When a H<sub>i</sub> center in SrCaSi [Pnma] is calculated with r²SCAN with HSE06 band edges (remark: further charges may be stable), the E(+/-) - E<sub>VBM</sub> is 0.46 eV and the E<sub>CBM</sub> - E(+/-) is 0.39 eV.